DFT results

1. CsRb5Te3 (Pnma): DFT-PBEsol net moment per formula unit 0.00 μB
2. GeMgMn (F-43m): DFT (r2SCAN) net moment per formula unit 0.00 μB
3. CsZr8Te9 (P-6m2): DFT (r2SCAN) (remark: the magnetic order is undecided) net moment per formula unit 0.00 μB
4. Lu12O28PSb3 (C2/m): r2SCANh net moment per formula unit 0.00 μB
5. AlAu3Ti2 (P2/m): DFT (r2SCAN) net moment per formula unit 0.00 μB
6. Mn11RhSe12 (C2/m): DFT (r2SCAN) net moment per formula unit 4.00 μB
7. Pd4ScZn5 (P4/mmm): DFT (r2SCAN) net moment per formula unit 0.00 μB
8. Sc2SeSi (Cmcm): DFT (r2SCAN) net moment per formula unit 0.00 μB